According to r²SCAN+rVV10, C7H13BCl3NTi (P21) has an E_above_hull of 126 meV per atom, a cohesive energy of 4.46 eV per atom and a D$_{calc}$ of 1.57 g/cc. At the r²SCAN+rVV10 level, In$_{3}$YLa$_{2}$Te$_{6}$ (C2/m) shows an E_above_hull of 84 meV per atom, a cohesive energy of 4.17 eV per atom, a D$_{calc}$ of 5.77 g/cc and a formation energy per atom including spin-orbit coupling of -1.180 eV per atom. At the r²SCAN+rVV10 level, ZnCd$_{5}$Br$_{12}$ (C2/m) shows an E_above_hull of 11 meV per atom, a cohesive energy of 2.48 eV per atom and a D$_{calc}$ of 5.21 g/cc. At the r²SCAN level, cubic Cu$_{2}$O$_{4}$Se shows an E_above_hull of 8 meV per atom, a cohesive energy of 3.88 eV per atom and a D$_{calc}$ of 5.04 g/cc. According to r²SCAN+rVV10, C$_{9}$H$_{6}$N$_{2}$O (P-1) has an E_above_hull of 340 meV per atom, a cohesive energy of 5.29 eV per atom and a D$_{calc}$ of 1.38 g/cc. At the r²SCAN level, Hf$_{2}$CrTl$_{2}$S$_{6}$ (C2/m) shows an E_above_hull of 12 meV per atom, a cohesive energy of 4.76 eV per atom, a D$_{calc}$ of 6.26 g/cc and a formation energy per atom including spin-orbit coupling of -1.267 eV per atom. According to r²SCAN+U, BaSm2CoO5 (Immm, orthorhombic) (remark: 4f levels left out) has an E_above_hull of 0.0 meV per atom, a D$_{calc}$ of 7.33 g/cc and a net non-4f magnetic moment of 0.00 μB per formula unit. According to r²SCAN+rVV10, C$_{15}$H$_{15}$NO (P2$_{1}$) has an E_above_hull of 196 meV per atom, a cohesive energy of 5.00 eV per atom and a D$_{calc}$ of 1.29 g/cc. According to r²SCAN+rVV10, Ba3TiS5 (I4/mcm) has an E_above_hull of 0.0 meV per atom, a cohesive energy of 5.22 eV per atom and a D$_{calc}$ of 4.19 g/cc. According to r²SCAN+U, FeCdK$_{2}$O$_{4}$ (I-4) has an E_above_hull of 51 meV per atom and a D$_{calc}$ of 4.01 g/cc. At the r²SCAN level, Ca$_{2}$Sr$_{7}$Ba$_{2}$ (C2/m) shows an E_above_hull of 76 meV per atom, a cohesive energy of 1.83 eV per atom and a D$_{calc}$ of 2.57 g/cc. According to r²SCAN+U, LiFeCr4O8 (F-43m) has an E_above_hull of 0.0 meV per atom and a D$_{calc}$ of 4.65 g/cc. In experiments on Li4GeS4 (Pnma), the density is 2.255 g/cm³ (orthorhombic, calculated from X-ray cell). According to r²SCAN, thio-LISICON Li$_{4}$GeS$_{4}$ has an E_above_hull of 0.0 meV per atom, a cohesive energy of 3.66 eV per atom and a D$_{calc}$ of 2.26 g/cc. At the r²SCAN+rVV10 level, Cs2(N3)Br (P4/mbm) shows an E_above_hull of 0.0 meV per atom, a cohesive energy of 3.77 eV per atom and a D$_{calc}$ of 4.02 g/cc. At the r²SCAN+rVV10 level, C$_{18}$H$_{14}$BrNO (P2$_{1}$) shows an E_above_hull of 215 meV per atom, a cohesive energy of 5.21 eV per atom and a D$_{calc}$ of 1.65 g/cc. At the r²SCAN+rVV10 level, Al2SbTe4 (P4/nnc) shows an E_above_hull of 0.0 meV per atom, a cohesive energy of 3.31 eV per atom, a D$_{calc}$ of 4.98 g/cc and a formation energy per atom including spin-orbit coupling of -0.401 eV per atom.